Calculated properties

## orthorhombic Al8Zn2Cu3 [Cmmm]
r2SCAN meta-GGA results
L*: 86
a* (CIELAB colour): -3
CIE b*: -2
CIELAB chroma: 4

## rhombohedral Ti3PdS6 [R-3]
r2SCAN meta-GGA results
L*: 68
a* (CIELAB colour): 5
CIE b*: 7
CIELAB chroma: 8

## orthorhombic CuPdRhHf [Pmmm]
r2SCAN meta-GGA results
L*: 82
a* (CIELAB colour): -2
CIE b*: -2
CIELAB chroma: 3

## tetragonal CuMnLaGe2 [I-4m2]
r2SCAN meta-GGA results
L*: 75
a* (CIELAB colour): 0.00
CIE b*: 0.00
CIELAB chroma: 1

## Ca3Ir2Zn [R-3c]
r2SCAN meta-GGA results
L*: 74
a* (CIELAB colour): 0.00
CIE b*: 4
CIELAB chroma: 4

## orthorhombic Co6MgGe6 [Immm]
r2SCAN meta-GGA results
L*: 72
a* (CIELAB colour): -1
CIE b*: 1
CIELAB chroma: 1

## Mg2Pd4In3 [P-3m1]
r2SCAN meta-GGA results
L*: 71
a* (CIELAB colour): 3
CIE b*: -8
CIELAB chroma: 8

## tetragonal NiSiAsO [P4/nmm]
r2SCAN meta-GGA results
L*: 75
a* (CIELAB colour): -1
CIE b*: 4
CIELAB chroma: 4

## orthorhombic GaAuPt [Imm2]
r2SCAN meta-GGA results
L*: 80
a* (CIELAB colour): 0.00
CIE b*: 1
CIELAB chroma: 1

## hexagonal InNb4B2S [P-6m2]
r2SCAN meta-GGA results
L*: 74
a* (CIELAB colour): 2
CIE b*: -1
CIELAB chroma: 2

## Y4PtCu3 [Pmm2]
r2SCAN meta-GGA results
L*: 78
a* (CIELAB colour): 3
CIE b*: 11
CIELAB chroma: 12

## orthorhombic CuRu5Nb6 [Immm]
r2SCAN meta-GGA results
L*: 81
a* (CIELAB colour): 0.00
CIE b*: -1
CIELAB chroma: 1

## monoclinic NiMoB2 [P2_1/m]
r2SCAN meta-GGA results
L*: 77
a* (CIELAB colour): 2
CIE b*: 2
CIELAB chroma: 3

## cubic In12PdLa4 [Im-3m]
r2SCAN meta-GGA results
L*: 86
a* (CIELAB colour): 0.00
CIE b*: 5
CIELAB chroma: 5

## monoclinic Al3Sc2Si2 [C2/m]
r2SCAN meta-GGA results
L*: 79
a* (CIELAB colour): 1
CIE b*: -1
CIELAB chroma: 2

## orthorhombic AgLaBaSi3 [Fmmm]
r2SCAN meta-GGA results
L*: 73
a* (CIELAB colour): -4
CIE b*: 1
CIELAB chroma: 4

## rhombohedral Ir8La3Ca [R3m]
r2SCAN meta-GGA results
L*: 86
a* (CIELAB colour): 1
CIE b*: 9
CIELAB chroma: 9

## Pd6Cu5Ga [Cmmm]
r2SCAN meta-GGA results
L*: 82
a* (CIELAB colour): 1
CIE b*: 6
CIELAB chroma: 6

## rhombohedral Ag3Ca4 [R-3m]
r2SCAN meta-GGA results
L*: 85
a* (CIELAB colour): 4
CIE b*: 8
CIELAB chroma: 8

## tetragonal Ga2RhNi [P4/mmm]
r2SCAN meta-GGA results
L*: 75
a* (CIELAB colour): 1
CIE b*: -3
CIELAB chroma: 3

## cubic ZnRuNb6 [Pm-3]
r2SCAN meta-GGA results
L*: 85
a* (CIELAB colour): 1
CIE b*: 3
CIELAB chroma: 4

## YPd4Ga2 [P42/mnm]
r2SCAN meta-GGA results
L*: 81
a* (CIELAB colour): -1
CIE b*: 4
CIELAB chroma: 4

## orthorhombic Ga3Ru2Y [Cmcm]
r2SCAN meta-GGA results
L*: 77
a* (CIELAB colour): 2
CIE b*: 11
CIELAB chroma: 11

## cubic InCrCo2 [Fm-3m]
r2SCAN meta-GGA results
L*: 76
a* (CIELAB colour): 1
CIE b*: 1
CIELAB chroma: 1

## Fe3Al2Si [P-3m1]
r2SCAN meta-GGA results
L*: 73
CIE b*: 8

## tetragonal IrNi2Zr5 [I4/mcm]
r2SCAN meta-GGA results
L*: 79
a* (CIELAB colour): 2
CIE b*: 3
CIELAB chroma: 3

## TaRhSi [Pnma]
r2SCAN meta-GGA results
L*: 79
a* (CIELAB colour): -1
CIE b*: 5
CIELAB chroma: 5

## hexagonal Ag4Mg5 [P6_3/mcm]
r2SCAN meta-GGA results
L*: 92
a* (CIELAB colour): 0.00
CIE b*: 2
CIELAB chroma: 2

## tetragonal Pd5ScCa4 [P4/mmm]
r2SCAN meta-GGA results
L*: 83
a* (CIELAB colour): 2
CIE b*: 17
CIELAB chroma: 17

## tetragonal Pt2PdPu [P4/mmm]
r2SCAN meta-GGA results
L*: 79
a* (CIELAB colour): -2
CIE b*: 0.00
CIELAB chroma: 2

## La2YZrP4 [P2/m]
r2SCAN meta-GGA results
L*: 68
a* (CIELAB colour): -1
CIE b*: 0.00
CIELAB chroma: 1

## MoPdPt [Pmmm]
r2SCAN meta-GGA results
L*: 82
a* (CIELAB colour): 1
CIE b*: -4
CIELAB chroma: 4